First-principles data

GaBPAs (space group Pmm2) by GGA-PBEsol -> conventional cell volume 66.41 Å³, number of formula units Z 1
SrAgGe3 (space group I4mm) by GGA-PBEsol -> volume of the unit cell 214.1 Å³, number of formula units Z 2
CrB2P4 (space group P63/mmc) by HSE -> volume of the conventional unit cell 181.0 Å³, number of formula units Z 2, volume per atom 12.93 Å³
Hf3SnO8 (space group No. 2) by GGA-PBEsol -> conventional cell volume (24 atoms) 331.2 Å³
RbCsCaH4 (space group I4mm) by OFR2 -> unit cell volume (14 atoms) 300.7 Å³
CaGaGe (space group P63/mmc) by rev-vdW-DF2 -> cell volume V (12 atoms) 265.1 Å³, volume per atom 22.09 Å³
PbMgSSe (space group No. 166) by GGA-PBEsol -> volume of the conventional unit cell (hexagonal axes, Z = 6) 548.5 Å³, volume per atom 22.85 Å³
Zr2IrSi2 (space group No. 71) by GGA-PBEsol -> unit-cell volume (Z = 2) 164.2 Å³
Y6PSe3S2 (space group C2/m) by PET-OMat-S (machine-learned potential) -> unit-cell volume 550.1 Å³, number of atoms in the cell 24, volume per atom 22.92 Å³
SiS2 (space group No. 224) by HSE -> volume of the conventional unit cell (Z = 24) 3384 Å³
Fe2IrBe (space group No. 216) by r²SCAN -> unit-cell volume 186.4 Å³, number of atoms in the cell 16, volume per atom 11.65 Å³
Rh3Al3Si (space group No. 166) by HSE -> volume of the conventional unit cell (hexagonal axes) 300.5 Å³, number of formula units Z 3
LaRhAs (space group No. 109) by GGA-PBEsol -> unit-cell volume 256.5 Å³, number of atoms in the cell 12
TiNbCN (space group P4/mmm) by MACE-MPA-0 (machine-learned potential) -> volume of the conventional unit cell 41.78 Å³, number of formula units Z 1
ordered CdTe0.25Se0.75 (space group No. 25) by r2SCAN+rVV10 -> volume of the unit cell (8 atoms) 238.7 Å³, volume per atom 29.84 Å³
theta-Al2O3 by r2SCAN+rVV10 -> unit cell volume (20 atoms) 186.2 Å³